Simulation summary

| formula | symmetry | theory | result |
|---|---|---|---|
| In4GaAs5 | Imm2 | vdW-DF2 | conventional cell volume 621.9 Å³; number of formula units Z 2; volume per atom 31.10 Å³ |
| monoclinic Pb2BiNbO6 | No. 12 | r2SCAN meta-GGA | conventional cell volume (20 atoms) 301.0 Å³ |